Crystal & Space group & measured & Method & Result \\
\hline
PrRuSi & P4/nmm & - & r2SCAN meta-GGA & shear modulus 48.4 GPa; Young's modulus 120 GPa; Poisson ratio 0.25; density 7.11 g/cm³; hydrostatic bulk modulus 68.9 GPa; universal anisotropy index 1.8 \\
YMnGeO5 & P-1 & - & r²SCAN+U & shear modulus 58.4 GPa; Young's modulus 154 GPa; Poisson ratio 0.32; density 5.20 g/cm³; hydrostatic bulk modulus 141 GPa; universal anisotropy index 0.94 \\
CaZr(AsO4)2 & C2/m & - & r2SCAN meta-GGA & shear modulus 39.5 GPa; Young's modulus 97.2 GPa; Poisson ratio 0.23; density 4.00 g/cm³; hydrostatic bulk modulus 50.7 GPa; universal anisotropy index 1.4 \\
La4PtTe2Se & P2/m & - & r²SCAN+rVV10 & shear modulus 27.9 GPa; Young's modulus 72.7 GPa; Poisson ratio 0.31; density 7.25 g/cm³; hydrostatic bulk modulus 62.2 GPa; universal anisotropy index 0.90 \\
KCeGeSe4 & P2_1 & KCeGeSe4 (monoclinic): density = 4.57 g/cm³ (calculated from X-ray cell) & r²SCAN+rVV10 & shear modulus 13.9 GPa; Young's modulus 35.0 GPa; Poisson ratio 0.26; density 4.62 g/cm³; hydrostatic bulk modulus 23.2 GPa; universal anisotropy index 0.66 \\
K2GeAs2 & Ibam & - & r2SCAN meta-GGA & shear modulus 11 GPa; Young's modulus 28 GPa \\
TiNbTe4 & P2/m & - & r²SCAN+rVV10 & shear modulus 22.8 GPa; Young's modulus 55.6 GPa; Poisson ratio 0.22; density 6.62 g/cm³; hydrostatic bulk modulus 29.0 GPa; universal anisotropy index 1.5 \\
AgHgSI & Pmma & AgHgSI (high-temperature orthorhombic): density = 6.67 g/cm³ (directly measured density) & r²SCAN+rVV10 & shear modulus 6.3 GPa; Young's modulus 17.7 GPa; Poisson ratio 0.40; density 6.76 g/cm³; hydrostatic bulk modulus 27.5 GPa; universal anisotropy index 3.0 \\
Mn2Al2O7 & P-1 & - & r2SCAN meta-GGA & shear modulus 140 GPa; Young's modulus 351 GPa \\
CaTaNbIr2 & I-4m2 & - & r2SCAN meta-GGA & shear modulus 56.8 GPa; Young's modulus 152 GPa; Poisson ratio 0.34; density 11.3 g/cm³; hydrostatic bulk modulus 160 GPa; universal anisotropy index 0.12 \\
Ru2TaIn & Fm-3m & - & r2SCAN meta-GGA & shear modulus 124 GPa; Young's modulus 317 GPa \\
Pr3Ni & Pnma & - & r2SCAN meta-GGA & shear modulus 14.0 GPa; Young's modulus 37.5 GPa; Poisson ratio 0.34; density 6.75 g/cm³; hydrostatic bulk modulus 37.9 GPa; universal anisotropy index 1.0 \\
BiIn3Se6 & P2_1/m & - & r²SCAN+rVV10 & shear modulus 17.1 GPa; Young's modulus 43.6 GPa; Poisson ratio 0.28; density 6.38 g/cm³; hydrostatic bulk modulus 27.9 GPa; universal anisotropy index 1.5 \\
CaZrSi2O7 & C2 & - & r2SCAN meta-GGA & shear modulus 66 GPa; Young's modulus 172 GPa \\
Nb3RhIr2 & P4/mmm & - & r2SCAN meta-GGA & shear modulus 99.2 GPa; Young's modulus 264 GPa; Poisson ratio 0.33; density 13.4 g/cm³; hydrostatic bulk modulus 261 GPa; universal anisotropy index 1.1 \\
KBa5Hf4OsTcO18 & P2/m & - & r2SCAN meta-GGA & shear modulus 106 GPa; Young's modulus 264 GPa \\